Task: estimate the DFT (r2SCAN) result for Cd5HgZn2Se8 in P3m1.
Answer: effective mass of electrons 0.08 m_e

Task: estimate the hybrid DFT (HSE06) result for Co3Pt6Ni2Pd in P-1.
Answer: mean density of states in a window of roughly ±0.4 eV centred on EF 0.325 states/eV per atom, spin polarization near the Fermi level -9.43 % and maximum site-projected spin moment 2.347 μB